When Au₂O₃ (digold trioxide) (Fdd2, No. 43) is calculated with r²SCAN, the hole effective mass along the a axis is 2.0 mₑ, the hole effective mass along b is 2.4 mₑ and the hole effective mass along the c axis is 3.8 mₑ. We ran r²SCAN on BiSr₂RbO₅ (Immm, No. 71) and found that its hole effective mass along b is 1.4 mₑ, its hole effective mass along the c axis is 8.5 mₑ and its hole effective mass along the a axis is 19 mₑ. We ran r2SCAN+rVV10 on C₂₆H₂₂Br₂N₂O₂ (P1̄, No. 2) and found that its effective mass of holes in a direction inclined at 6° to [11̄0] is 6.5 mₑ, its effective mass of holes in a direction inclined at 14° to [110] is 9.0 mₑ and its effective hole mass along a direction tilted 7° from the normal to the a–b plane is 28 mₑ. When InCs₂P (Amm2, No. 38) is calculated with r2SCAN+rVV10, the hole effective mass along b is 0.92 mₑ, the hole effective mass along the a axis is 2.0 mₑ and the hole effective mass along the c axis is 26 mₑ. We ran r2SCAN+rVV10 on BiCu2AlSe4 (I-42m) and found that its ab-plane hole mass is 0.51 mₑ and its hole effective mass along the c axis is 3.7 mₑ. We ran r²SCAN on Y3AsO6 (Cmc21) and found that its hole effective mass along the c axis is 1.2 mₑ, its hole effective mass along b is 14 mₑ and its hole effective mass along the a axis is 16 mₑ. We ran r2SCAN+U+rVV10 on Fe₂LiBr₆ (C2/c, No. 15) and found that its hole effective mass mh* at 6° from [100] is 14 mₑ and its hole effective mass along b is 16 mₑ. We ran r²SCAN on LaOSe (I4/mmm, No. 139) and found that its ab-plane hole mass is 0.83 mₑ and its hole effective mass along the c axis is 1.1 mₑ.